Calculated properties

* Pb3ZnSn2Te6 (Amm2): HISS calculated band gap 0.20 eV
* Sc6CS2 (P21/c): r2SCAN calculated band gap 0.00 eV
* ZnMoB4C16N16 (P-3m1): HSE06 calculated band gap 0.79 eV
* Au1 Nb2 Zn1 (#11): r2SCAN calculated band gap 0.00 eV